Simulation summary

K₃TaTe₄ (No. 217) by r2SCAN+rVV10 → computed band gap 1.44 eV
C₇H₁₄F₃O₃STe₂ (No. 2) by r2SCAN+rVV10 → computed band gap 1.05 eV
Ca₃Sb₃Sr₂ (No. 193) by hybrid DFT (HSE06) → computed band gap 0.00 eV
LaO₆Pb₂Ta (No. 12) by hybrid DFT (HSE06) → computed band gap 3.05 eV
NY₃Zn (No. 123) by DFT (r2SCAN) → computed band gap 0.00 eV
V2O3F (Imma) by hybrid DFT (HSE06) → computed band gap 1.86 eV
NbSSe₇W₃ (No. 156), at a pressure of 1.5 GPa by TASK → computed band gap 0.00 eV
Au₂Se (No. 129) by r2SCAN+rVV10 → computed band gap 0.00 eV